With r2SCAN with HSE06 band edges, we obtain for an O-for-N substitution (ON) in Mg$_{2}$ZnN$_{2}$ in No. 139 (in equilibrium with the host's decomposition products) (remark: further charges may be stable) a ΔE$_{f}$(q = 0) with the Fermi energy at the VBM of 1.09 eV. Calculations on a F-for-O substitution (FO) in Pb(OH)I (lead hydroxyiodide) in No. 62 (in equilibrium with the host's decomposition products) with r2SCAN with HSE06 band edges yield a ΔE$_{f}$(q = +3) with the Fermi energy at the VBM of 0.29 eV, a ΔE$_{f}$(q = +1) with the Fermi energy at the VBM of -0.18 eV and a ΔE$_{f}$(q = -1) with the Fermi energy at the VBM of 4.50 eV.